[r2SCAN+U] Ca4VF10 [C2/m, monoclinic]: molar heat capacity at constant volume at 50 K = 38 J/(mol K), molar heat capacity at constant volume at 100 K = 146 J/(mol K), molar heat capacity at constant volume at 200 K = 279 J/(mol K), molar heat capacity at constant volume at 298 K = 326 J/(mol K), molar heat capacity at constant volume at 600 K = 362 J/(mol K), molar heat capacity at constant volume at 1000 K = 369 J/(mol K)
[DFT-r2SCAN] YAg6Ga2 [P4/mmm, tetragonal]: energy above the convex hull = 53 meV per atom, E_coh = 3.21 eV per atom, N(EF) = 0.40 per eV per atom, unrenormalized Sommerfeld coefficient γ0 = 8.46 mJ/(mol K²), calculated density = 8.71 g/cm³
[DFT-r2SCAN] Mg4PtGa3 [Pmm2]: energy above the convex hull = 72 meV per atom, E_coh = 3.00 eV per atom, N(EF) = 0.31 per eV per atom, unrenormalized Sommerfeld coefficient γ0 = 5.76 mJ/(mol K²), calculated density = 5.66 g/cm³, ΔEf with SOC = -0.361 eV per atom
[r2SCAN, harmonic, at constant volume] V3B4 [Immm, orthorhombic]: isochoric heat capacity at 298 K from r2SCAN harmonic lattice dynamics = 109.2 J/(mol K); vs measured: heat capacity = 119.01 J/(mol K) (298 K)
[DFT-r2SCAN] CuAlSnS4 [Imma, orthorhombic]: molar heat capacity at constant volume at 50 K = 31.5 J/(mol K), molar heat capacity at constant volume at 100 K = 81.9 J/(mol K), molar heat capacity at constant volume at 200 K = 137.2 J/(mol K), molar heat capacity at constant volume at 298 K = 155.4 J/(mol K), molar heat capacity at constant volume at 600 K = 169.4 J/(mol K), molar heat capacity at constant volume at 1000 K = 172.9 J/(mol K)
[r2SCAN+U] Mn3Sb(PO4)6 [R3]: energy above the convex hull = 42 meV per atom, N(EF) = 0.34 per eV per atom, unrenormalized Sommerfeld coefficient γ0 = 26.9 mJ/(mol K²), calculated density = 3.44 g/cm³, ΔEf with SOC = -2.114 eV per atom
[r2SCAN, quasi-harmonic to first order, at constant pressure, with the electrons' part, if any] Cd3BeS4 [I-42m, tetragonal]: Cp(300 K) from r2SCAN = 177.6 J/(mol K)
[DFT-r2SCAN] ordered LaPt2Ga0.5Al0.5 [P-3m1, trigonal]: energy above the convex hull = 41 meV per atom, E_coh = 5.76 eV per atom, N(EF) = 0.44 per eV per atom, unrenormalized Sommerfeld coefficient γ0 = 4.16 mJ/(mol K²), calculated density = 11.53 g/cm³, ΔEf with SOC = -1.102 eV per atom
[r2SCAN+U] MgVF4 [Cmmm]: phonon entropy Sph(50 K) = 5.4 J/(mol K), phonon entropy Sph(100 K) = 26.4 J/(mol K), phonon entropy Sph(200 K) = 78.6 J/(mol K), phonon entropy Sph(298 K) = 123.0 J/(mol K), phonon entropy Sph(600 K) = 217.2 J/(mol K), phonon entropy Sph(1000 K) = 291.0 J/(mol K)
[DFT-r2SCAN] ZrRhP [Pnma, orthorhombic]: equilibrium volume at room temperature = 15.42 Å3/atom, ρ(300 K) = 8.08 g/cm³, B_static = 209 GPa, modulus of hydrostatic compression at a temperature of 0 K = 205 GPa, modulus of hydrostatic compression at a temperature of 300 K = 201 GPa, Cp(300 K) = 69.0 J/(mol K)
[DFT-r2SCAN] ScPd2Au [P4/mmm, tetragonal]: energy above the convex hull = 0.0 meV per atom, E_coh = 4.78 eV per atom, N(EF) = 0.19 per eV per atom, unrenormalized Sommerfeld coefficient γ0 = 1.76 mJ/(mol K²), calculated density = 11.63 g/cm³, ΔEf with SOC = -0.877 eV per atom
[r2SCAN+rVV10] ZnGa2Te2Se2 [P1, triclinic]: molar heat capacity at constant volume at 50 K = 65.8 J/(mol K), molar heat capacity at constant volume at 100 K = 121.1 J/(mol K), molar heat capacity at constant volume at 200 K = 157.5 J/(mol K), molar heat capacity at constant volume at 298 K = 166.6 J/(mol K), molar heat capacity at constant volume at 600 K = 172.2 J/(mol K), molar heat capacity at constant volume at 1000 K = 173.6 J/(mol K)